Simulation summary

| Compound | Symmetry | System | Method | Result |
|---|---|---|---|---|
| W3Mo intermetallic | Cmmm | lattice fixed to that of W3Cr | r²SCAN | calculated band gap Eg 0.00 eV |
| hexagonal YInO3 | P6_3cm | hole-type charge carriers | HSE06 + SOC | max. power factor/τ (T = 300 K) 28 ×10¹⁰ W/(m K² s); max. power factor/τ (T = 600 K) 42 ×10¹⁰ W/(m K² s) |